LDA (VWN) predicts that KIrS2 (P63/mmc) has a calculated minimum direct band gap of 1.108 eV.
HISS gives Mo6RuCo (Pm-3) a total magnetic moment per atom of 0.56 μB per atom.
HSE predicts that the (111) face of SrO2 (C2/c) (O-terminated, with Sr, O and O beneath, from the bulk band edges) has a surface electron affinity (EA) of -0.26 eV.
r²SCAN predicts that Cr2N (I41/amd) has a ⟨ε2^inter⟩ (800–2500 nm) of 18.
PET-MAD-S 1.6 (machine-learned potential) gives ilmenite-type ZnSnO3 (R-3) (+3.6% uniaxial strain along [0001]) a frequency of the lowest Γ-point optical mode (negative values denote imaginary frequencies) of 108.4 1/cm.
r²SCAN gives SrPdGa3 (Cmcm) a mean vibrational wavenumber of the Sr sublattice of 118 1/cm, a mean vibrational wavenumber of the Pd sublattice of 119 1/cm and a mean vibrational wavenumber of the Ga sublattice of 140 1/cm.
r²SCAN gives CsRb2In6 (I4/mmm) a bulk elastic modulus of 15 GPa.
r²SCAN predicts that Zr3SiC2N2 (P63mc) has a calculated electronic band gap of 0.00 eV.
HSE06 + spin-orbit coupling predicts that Ag2HgSnTe3S (Cm) has an undoped electrical conductivity over relaxation time along the best-conducting direction at 300 K of 0.00019 ×10¹⁸ per Ω m s, an undoped electrical conductivity over relaxation time along the best-conducting direction at 600 K of 0.037 ×10¹⁸ per Ω m s, an undoped electrical conductivity over relaxation time along the best-conducting direction at 900 K of 0.30 ×10¹⁸ per Ω m s, a σ2/τ (undoped, 300 K) of 0.00016 ×10¹⁸ per Ω m s, a σ2/τ (undoped, 600 K) of 0.034 ×10¹⁸ per Ω m s and a σ2/τ (undoped, 900 K) of 0.28 ×10¹⁸ per Ω m s.
HSE06 + spin-orbit coupling gives holes in C14H24Ag2F4O4S4 (P-1) a Seebeck coefficient (1e+18 cm⁻³ doping, 600 K) of 710 μV K⁻¹, a Seebeck coefficient (1e+19 cm⁻³ doping, 600 K) of 512 μV K⁻¹, a Seebeck coefficient (1e+20 cm⁻³ doping, 600 K) of 313 μV K⁻¹ and a Seebeck coefficient (1e+21 cm⁻³ doping, 600 K) of 112 μV K⁻¹.
PBEsol, for the best-conducting or the mean polarisation predicts that ordered Hf0.5Zr0.5TiSb (I4mm) (wavelength: 555, thickness: 200) (remark: above a zero of ε1 at 0.93 eV that is too damped to count) has a lowest plasmon resonance energy (max-conductivity or avg. polarization) of 17.07 eV.
r²SCAN gives FeNi3Rh (Cmcm) a total magnetic moment per atom of 1.22 μB per atom.